TlBr2 (Pnna) | G₀W₀@r2SCAN | electrons' onset of fast impact ionisation by G0W0 9.29 eV | calculated band gap by G0W0, as the ionisation rates use it 4.18 eV | holes' onset of fast impact ionisation by G0W0 5.2 eV | lifetime of electrons 15 eV above the conduction bottom by G0W0 1.15 fs